Calculated properties

r2SCAN run on Co₂Cu₂Al [I4/mmm] (remark: doubtful: it relaxed to a cell whose proportions differ from the given one's by over 8%) finished: total magnetic moment per atom = 0.6 Bohr magnetons per atom
HSE06+D3(BJ) run on C₁₀H₈Cl₂CuI₂N₂ [P1̄], +1.5% strain along the [100] axis, no transverse cell relaxation finished: total magnetic moment per atom = 0.0 Bohr magnetons per atom